Calculations on RuNi3Si4 [Pm] with PBE yield a unit-cell volume (Z = 1) of 100.8 Å³.